- Nb<sub>3</sub>TaVN<sub>5</sub> [Cm, monoclinic]: PBEsol volume 10.2 Å³ per atom